Simulation summary

Compound, Symmetry, Case, Method, Remark, Result
Ba2LaPd9, R-3m, -, r2SCAN meta-GGA, -, Re(ε) at 633 nm 1.2; imaginary dielectric function ε_2(633 nm) 21
PtPd, I41/amd, -, rev-vdW-DF2, -, density of electronic states g(E) within roughly 0.2 eV on either side of the Fermi level 1.981 states/eV per atom; mean Fermi speed 2.768 10⁵ m/s; energy relative to the CuPt-type phase 15.95 meV per atom
HfW2C3, P63/mmc, -, r2SCAN meta-GGA, -, bulk modulus K 346 GPa
ScZnIn2, Ama2, -, r2SCAN meta-GGA, -, Re(ε) at 633 nm -8.6; imaginary dielectric function ε_2(633 nm) 30
Li2Fe3SbO8, P63mc, -, HSE06 hybrid DFT, -, magnitude of the largest Fe magnetic moment within atomic spheres 4.00 Bohr magnetons; magnitude of the largest O magnetic moment within atomic spheres 0.35 Bohr magnetons
TaCo2Ga, P4/mmm, -, r2SCAN meta-GGA, -, crystallographic density D_x 11.63 g/cm^3; mean distance to the closest neighbouring atom 2.576 Å; unit-cell parameter a 4.169 Å; c 3.028 Å; average nearest-neighbor distance at the 14-coordinate Co site 2.747 Å
CsMgRhCl6, P312, -, r2SCAN+rVV10, -, average electron effective mass 10.00 m_e
Y2Au, Pnma, -, r2SCAN meta-GGA, "metallic, and in good metals electrons carry most of the heat", "Wiedemann–Franz estimate of κ_e at T = 300 K 7.7 W/m-K; bulk/shear modulus ratio 2.73; P-wave velocity V_P 3.56 km/s; transverse acoustic velocity 1.76 km/s; average speed of sound 1.98 km/s; Θ_D 198 K; κ_L,min 0.44 W/m-K"
Rb3CsAg2Bi2, Pm, -, HSE06 hybrid DFT, -, computed energy band gap 1.4 eV
MgBrAt, C2/m, "free-standing 2D crystal, layer count 1", r2SCAN+D4+SOC, -, energy of cleavage 0.1 J/m^2
KAuS, Cmcm, -, r2SCAN+rVV10 and r2SCAN, -, Fröhlich polaron constant α of conduction electrons 1.86; polaron binding energy for electrons 34 meV; conduction-band polaron mass 0.65 m_e; Fröhlich coupling constant α for holes 2.68; polaronic binding energy of a hole 50 meV; polaron effective mass m_p* (holes) 1.7 m_e
C10H9Cl2NO3, P-1, -, r2SCAN+rVV10 shifted to the HSE06 gap, -, direct optical absorption onset E_onset at 1 μm⁻¹ 4.84 eV; computed absorption onset energy minus bandgap 0.02 eV; direct optical absorption onset E_onset at 10 μm⁻¹ 4.84 eV; direct contribution to the absorption coefficient at 589 nm 0.00 per μm; maximum theoretical PV efficiency for a 0.5-micrometer-thick absorber (direct absorption only) 0.0 %